Calculated properties

tetragonal Al3Ru4Si (space group P4/mmm, no. 123)
functional: r2SCAN
ρλ product along the least favorable axis: 10.1 ×10⁻¹⁶ Ω m²

hexagonal In5Sb (space group P-62m, no. 189)
functional: r2SCAN
ρλ product along the least favorable axis: 9.25 ×10⁻¹⁶ Ω m²

tetragonal Ir4ZrCa2Ge3 (space group P-4m2, no. 115)
functional: r2SCAN
ρλ product along the least favorable axis: 49.8 ×10⁻¹⁶ Ω m²

Hf6RuIr5 (space group P2/m)
functional: r2SCAN
ρλ product along the least favorable axis: 21.0 ×10⁻¹⁶ Ω m²

tetragonal IrCo2Hf (space group P4/mmm, no. 123)
functional: r2SCAN
ρλ product along the least favorable axis: 43.4 ×10⁻¹⁶ Ω m²

LaRhSb (space group P63/mmc)
functional: r²SCAN+rVV10
ρλ product along the least favorable axis: 12.9 ×10⁻¹⁶ Ω m²

hexagonal Al2FeZr3Hf3 (space group P-62m, no. 189)
functional: r2SCAN
ρλ product along the least favorable axis: 36.0 ×10⁻¹⁶ Ω m²

monoclinic CuCaSr3 (space group P21/m, no. 11)
functional: r2SCAN
ρλ product along the least favorable axis: 43.0 ×10⁻¹⁶ Ω m²
current spin polarisation P: -1 %

monoclinic ZnMg2Ca8 (space group C2/m, no. 12)
functional: r2SCAN
ρλ product along the least favorable axis: 21.1 ×10⁻¹⁶ Ω m²

TlCu2Se2 (space group I4/mmm)
functional: r2SCAN
ρλ product along the least favorable axis: 64.8 ×10⁻¹⁶ Ω m²

tetragonal Sc4BBi2 (space group I4/mmm, no. 139)
functional: r2SCAN
ρλ product along the least favorable axis: 29.8 ×10⁻¹⁶ Ω m²

Pd5CuAu6 (space group Immm)
functional: r2SCAN
ρλ product along the least favorable axis: 13.1 ×10⁻¹⁶ Ω m²

hexagonal Zn6Mg2Ca (space group P6/mmm, no. 191)
functional: r2SCAN
ρλ product along the least favorable axis: 13.6 ×10⁻¹⁶ Ω m²

monoclinic Cu2Ca3Ge4 (space group C2/m, no. 12)
functional: r2SCAN
ρλ product along the least favorable axis: 47.2 ×10⁻¹⁶ Ω m²